First-principles data

Formula  Space group  Theory  Result
ZnLu2Se4  Pnma, no. 62  r²SCAN+rVV10  total magnetic moment 0.00 μB per formula unit
Be3BaO4H  Pmn21, no. 31  r2SCAN  net moment 0.00 μB/formula unit
BiRbO2  C2/c, no. 15  r2SCAN  total magnetic moment 0.00 μB/formula unit
FeSr2P3  P21/c, no. 14  PBE  magnetic moment 0.00 μB/formula unit